crystal & space group & method & result \\
\hline
kagome FeSn & - & r²SCAN & magnetization μ_0M (r2SCAN) 0.77 T; μ0H_a (r2SCAN, self-consistent) -2.0 T; theoretical limit of the maximum energy product (self-consistent r2SCAN) 0 kJ/m³; hardness parameter κ from self-consistent r2SCAN calculations 0.00 \\
FeIr & P$\bar{6}$m2 & r²SCAN & magnetization μ_0M (r2SCAN) 0.00 T \\